Q: What does HSE give for Bi2 Sb1 Te4 (Imma)?
A: The conventional cell volume (28 atoms) is 977.4 Å³.

Q: What does GGA-PBEsol give for Co1 Mn3 (Fm-3m) (remark: doubtful)?
A: The conventional cell volume is 176.7 Å³ and the number of atoms in the cell is 16.

Q: What does PET-OMAD-S (machine-learned potential) give for Pt1 Se1 Te1 (P-3m1)?
A: The volume of the conventional unit cell is 131.5 Å³ and the number of atoms in the cell is 6.

Task: estimate the GGA-PBEsol result for N1 Zr1 (P63/mmc).
Answer: volume of the unit cell 47.20 Å³ and number of atoms in the cell 4

Task: estimate the HSE result for Al1 Co1 Ni1 (P3m1) (remark: doubtful: the cell isn't fully relaxed).
Answer: conventional cell volume (Z = 2) 76.16 Å³

Q: What does r²SCAN+rVV10 give for Au4 Co3 Ir1 Te8 (R-3m)?
A: The volume of the unit cell (hexagonal axes, 48 atoms) is 1190 Å³ and the volume per atom is 24.79 Å³.

Task: estimate the r²SCAN result for At2 H4 Li5 Na1 (C222).
Answer: cell volume 387.5 Å³ and number of formula units Z 2

Q: What does PET-MAD-S 1.6 (machine-learned potential) give for As3 Cs1 Hg2 Mg2 (Pmmm)?
A: The conventional cell volume (8 atoms) is 218.9 Å³.

Q: What does GGA-PBEsol give for Al5SbPAs3 (Cm)?
A: The unit cell volume (20 atoms) is 470.8 Å³.

Q: What does SevenNet-l3i5 (machine-learned potential) give for B1 Co2 Ni2 Y1 (C222)?
A: The unit cell volume is 297.1 Å³ and the number of atoms in the cell is 24.

Q: What does GGA-PBEsol give for Li4MgCdCo2N4 (Pm) (remark: not the ground state; doubtful: it relaxed to a cell whose proportions differ from the given one's by over 8%)?
A: The cell volume V is 118.6 Å³ and the number of formula units Z is 1.

Q: What does HSE06+D3 give for rock salt VN (Fm-3m)?
A: The unit cell volume is 70.48 Å³, the number of formula units Z is 4 and the volume per atom is 8.810 Å³.

Q: What does r²SCAN+rVV10 give for La1 Te3 Y1 (Cmcm)?
A: The conventional cell volume is 672.8 Å³ and the number of formula units Z is 4.

Task: estimate the GGA-PBEsol result for Mn2 Zn1 Zr3 (P4/mmm).
Answer: cell volume V 98.26 Å³ and number of atoms in the cell 6

Task: estimate the HSE result for C1 N4 V2 Zr3 (P3m1) (remark: doubtful).
Answer: unit cell volume (Z = 1) 108.9 Å³

Q: What does PET-OMat-S (machine-learned potential) give for As1 Ba2 In3 Sb2 Sr1 (Amm2) (remark: doubtful: it relaxed to a cell whose proportions differ from the given one's by over 8%)?
A: The volume of the unit cell is 602.4 Å³ and the number of formula units Z is 2.